First-principles data

1. AsTe2 (C2/m, No. 12): HSE12s conventional cell volume (12 atoms) 345.7 Å³
2. CdIn2SiO6 (Cmc21, No. 36): r²SCAN cell volume V (Z = 4) 489.6 Å³, volume per atom 12.24 Å³
3. Ba3SrRh2O9 (P-3m1): PBEsol volume of the unit cell (Z = 1) 231.1 Å³
4. Ca2RuO4 (P21/c): r²SCAN unit cell volume 175.7 Å³, number of formula units Z 2, volume per atom 12.55 Å³